With r²SCAN, we obtain for cubic Eu2CuH6 (#225) a volume of the conventional unit cell (36 atoms) of 378.7 Å³.

With r²SCAN, we obtain for cubic ZnMn4S8 (#216) a cell volume V (52 atoms) of 968.8 Å³.